Task: estimate the PET-OMAD-S (machine-learned potential) result for CoRu3Al4 (Im-3m).
Answer: shear modulus (Hill average) 108.8 GPa, Young's modulus (Hill average) 276.3 GPa, highest zone-centre vibration of the computed cell 383.5 cm⁻¹, energy of mixing from RuAl and CoAl in the Pm-3m structure -7.631 meV/atom, Poisson's ratio (Hill average) 0.270 and longitudinal speed of sound in a polycrystal 6.711 km/s

Task: estimate the PBEsol result for LuAlN2 (P4/mmm) (on the lattice of ScAlN2).
Answer: shear modulus (Hill average) 217.4 GPa, Young's modulus (Hill average) 534.0 GPa, elastic constant C11 617.0 GPa, elastic constant C12 228.3 GPa and elastic constant C13 150.3 GPa